Ta2RhB2 (space group P4/mbm); DFT-r2SCAN; plasma frequency: 3.38 eV; rms Fermi velocity: 3.32 ×10⁵ m/s; resistivity times mean free path: 15.3 ×10⁻¹⁶ Ω m²; lowest plasma frequency: 3.12 eV; highest plasma frequency: 3.86 eV; resistivity times mean free path along best axis: 11.3 ×10⁻¹⁶ Ω m²
Sc4PdCu2In (space group R-3m); DFT-r2SCAN; plasma frequency: 4.37 eV; rms Fermi velocity: 4.31 ×10⁵ m/s; resistivity times mean free path: 11.6 ×10⁻¹⁶ Ω m²; lowest plasma frequency: 4.06 eV; highest plasma frequency: 4.52 eV; resistivity times mean free path along best axis: 10.9 ×10⁻¹⁶ Ω m²